Calculated properties

Y-Sc-Sn compound Y2Sc3Sn4 in P21/c by r²SCAN -> energy above the ground-state hull 0.0 meV/atom, cohesive energy Ec 4.56 eV atom⁻¹, Fermi-level density of states 0.48 per eV per atom, unrenormalized Sommerfeld coefficient γ0 10.17 mJ/(mol K²), density 5.77 g/cc, ΔHf (incl. SOC) -0.852 eV atom⁻¹
Ru-Al compound Ru4Al in I4/m by PBEsol+DMFT -> Sommerfeld coefficient 16.885 mJ/(mol K²)
ordered Cu3Ga0.5Al1.5 in P21/m by r²SCAN -> energy above the ground-state hull 26 meV/atom, cohesive energy Ec 3.88 eV atom⁻¹, Fermi-level density of states 0.23 per eV per atom, unrenormalized Sommerfeld coefficient γ0 2.70 mJ/(mol K²), density 6.99 g/cc
La-Ni-Rh compound La3Ni2Rh4 in P-1 by r²SCAN -> energy above the ground-state hull 11 meV/atom, cohesive energy Ec 5.37 eV atom⁻¹, Fermi-level density of states 0.59 per eV per atom, unrenormalized Sommerfeld coefficient γ0 12.42 mJ/(mol K²), density 9.79 g/cc
Cr-Ir compound Cr5Ir in P4/mmm, -3% equibiaxial strain in (100) by PBEsol+DMFT -> Sommerfeld coefficient 33.066 mJ/(mol K²)
amorphous Ti88Zr12 oxide by r2SCAN+rVV10 (remark: a learned potential made the glass) -> vibrational entropy at 300 K 2.06 k_B per atom, ZPVE 74.1 meV/atom
sodium titanium fluoride (Na2TiF6) in P321 by r²SCAN -> vibrational entropy at 50 K 22.5 J/(mol K), vibrational entropy at 100 K 70.2 J/(mol K), vibrational entropy at 200 K 160.2 J/(mol K), vibrational entropy at 298 K 230.4 J/(mol K), vibrational entropy at 600 K 372.6 J/(mol K), vibrational entropy at 1000 K 484.2 J/(mol K)
calcium iridium rhodium nitride (Ca2IrRhN2) in Pmmm by PBEsol+DMFT -> Sommerfeld coefficient 6.996 mJ/(mol K²)
Sc-Nb-Co-Zn compound ScNbCoZn in P4mm by PBEsol+DMFT -> Sommerfeld coefficient 10.488 mJ/(mol K²)
barium iron indium oxide (Ba3Fe2InO9) in P-3m1 by r2SCAN+U -> energy above the ground-state hull 49 meV/atom, Fermi-level density of states 0.18 per eV per atom, unrenormalized Sommerfeld coefficient γ0 6.5 mJ/(mol K²), density 6.62 g/cc
Mg-Pd-Au compound MgPd3Au3 in P63/m by r²SCAN -> energy above the ground-state hull 41 meV/atom, cohesive energy Ec 3.79 eV atom⁻¹, Fermi-level density of states 0.31 per eV per atom, unrenormalized Sommerfeld coefficient γ0 5.18 mJ/(mol K²), density 13.62 g/cc, ΔHf (incl. SOC) -0.330 eV atom⁻¹
Pt3Sb2 with Zn on 2 of 8 Sb sites by r²SCAN (remark: it fails the test of stability) -> relative formation volume ΔVf/V_elements -7.40 %, ΔfH -0.348 eV/atom, energy relative to competing phases 0.068 eV/atom
delta′-NbN in P63/mmc by PET-OMAD-S (machine-learned potential) -> lowest zone-center optical phonon frequency (negative if imaginary) 185.5 cm^-1, αV/3 (300 K) 5.789 ppm/K, linear thermal expansion coefficient perpendicular to the c axis at room temperature 8.802 ppm/K, CTE ∥ c at room temperature -0.237 ppm/K, mean Gruneisen parameter ⟨γ⟩ (300 K) 1.721, constant-pressure heat capacity (Cp) at room temperature 37.70 J/(mol K) [expt.: NbN (cubic, Fm-3m): linear thermal expansion coefficient = 10.1 10⁻⁶/K (293 to 1273 K); NbN (fcc, Fm-3m): linear thermal expansion coefficient = 10.1 10⁻⁶/K; NbN (phase not stated): linear thermal expansion coefficient = 10.1 10⁻⁶/K (293 to 543 K), heat capacity = 38.99 J/(mol K) (298.15 K)]
cesium mercury fluoride (Cs2HgF4) in I4/mmm by r²SCAN -> vibrational entropy at 50 K 61.6 J/(mol K), vibrational entropy at 100 K 137.9 J/(mol K), vibrational entropy at 200 K 238.7 J/(mol K), vibrational entropy at 298 K 303.1 J/(mol K), vibrational entropy at 600 K 422.1 J/(mol K), vibrational entropy at 1000 K 510.3 J/(mol K)
cubic ZrAl3 by r²SCAN -> energy above the ground-state hull 24 meV/atom, cohesive energy Ec 4.62 eV atom⁻¹, Fermi-level density of states 0.42 per eV per atom, unrenormalized Sommerfeld coefficient γ0 3.96 mJ/(mol K²), density 4.19 g/cc [expt.: ZrAl3 (I4/mmm): density = 4.098 g/cm³ (X-ray density); ZrAl3 (tetragonal, I4/mmm): Sommerfeld coefficient = 2.7 mJ/(mol K²)]
barium palladium arsenide (Ba4Pd5As5) in Cmcm by r²SCAN -> energy above the ground-state hull 0.0 meV/atom, cohesive energy Ec 4.07 eV atom⁻¹, Fermi-level density of states 0.37 per eV per atom, unrenormalized Sommerfeld coefficient γ0 12.0 mJ/(mol K²), density 7.15 g/cc